We ran r²SCAN on scheelite-type thallous perrhenate and found that its unit-cell volume (24 atoms) is 438.0 Å³.